HSE06 + SOC gives electrons in Ga5O7(OH) in P63mc a Seebeck coefficient S at T = 900 K and doping concentration 1e+18 cm⁻³ of -474 μV K⁻¹, a Seebeck coefficient S at T = 900 K and doping concentration 1e+19 cm⁻³ of -279 μV K⁻¹ and a Seebeck coefficient S at T = 900 K and doping concentration 1e+20 cm⁻³ of -111 μV K⁻¹.
DFT (r2SCAN) predicts that La2Pd3Ag in No. 62 has a Pd–Ag nearest-neighbor distance of 2.77 angstrom, a Pd–Pd nearest-neighbor distance of 2.88 angstrom and a La–Pd nearest-neighbor distance of 2.91 angstrom.
DFT (PBEsol) gives Ba2Mg4PdPt in No. 6 a V/N of 26 A^3/atom.
DFT (r2SCAN) predicts that Au2GeBi in No. 59 has an ε_1 at 633 nm of -15 and an optical dielectric constant (imaginary part, 633 nm) of 21.
r²SCAN with HSE06 band edges predicts that Sn on the In site (SnIn) in In3AlP4 in No. 215 (in the growth that favours it most) has an energy of defect formation with the Fermi level at the gap centre of 0.04 eV.
DFT (r2SCAN) gives Sr2CaSi2 in No. 127 a ΔE_f of -0.5 eV/atom.
DFT (r2SCAN) predicts that discandium carbide in No. 166 has an electron population outside the atomic regions per formula unit of 0.49.
r²SCAN+rVV10 with HSE06 band edges predicts that a film of hafnium disulfide (0001) (P-3m1) on vanadium pentoxide (001) (P21/m) has an E_v(HfS2) - E_v(V2O5) of 2.26 eV and an E_c(HfS2) - E_c(V2O5) of 1.27 eV.
r²SCAN+rVV10 gives silica(10-10) (P3221) on top of magnesium heptaboride (011) (Imma) a shortest nearest-neighbor distance across the interface of 1.45 angstrom.
DFT (r2SCAN) predicts that MgIn4Sn3 in No. 71 has a spectral reflectance R(λ) at 450 nm of 85 %, a spectral reflectance R(λ) at 550 nm of 84 %, a spectral reflectance R(λ) at 633 nm of 85 % and a spectral reflectance R(λ) at 650 nm of 85 %.
r²SCAN+rVV10 gives CdGe2Br6 in C2/m a layer thickness d (between outermost atomic centres) of 3.25 angstrom, a layer strain upon isolation from the bulk of 0.0 %, a bulk interlayer spacing of 6.31 angstrom and a minimum interlayer atom–atom distance of 3.85 angstrom.
HSE06 with r²SCAN's spin-orbit shift predicts that 1L-molybdenum diselenide/1L-germanium selenide has a calculated band gap of GeSe of 1.82 eV and a calculated band gap of MoSe2 of 1.79 eV.